Nb2Si (P-62m) by DFT-PBEsol → unit cell volume 145.2 Å³, number of atoms in the cell 9
IrCuMgGa (I-4m2) by DFT (r2SCAN) → unit cell volume (8 atoms) 112.1 Å³